PBEsol+DMFT gives In2AuAg2Co (No. 115) a coefficient of the T-linear term in the electronic heat capacity of 8.574 mJ/(mol K²).

PBEsol+DMFT predicts that MoSiSb (No. 107) has a coefficient of the T-linear term in the electronic heat capacity of 3.675 mJ/(mol K²).